CoNiAg2 (space group P-6m2) was studied in PBEsol+DMFT, where its largest screened d-shell local moment in the paramagnetic phase equals 1.570 μ_B and its instantaneous d-shell moment (maximum over sites) equals 1.846 μ_B. low-pressure Mg3BN3 was studied in r2SCAN+rVV10, where its calculated density equals 2.42 g/cm^3, its decomposition energy ΔE_d (compound minus competing phases) equals 23 meV/atom and its cohesive energy per atom equals 4.80 eV atom⁻¹. In the lab, it shows a density of 2.39 g/cm³ (hexagonal, Mg3BN3(I), low-pressure phase).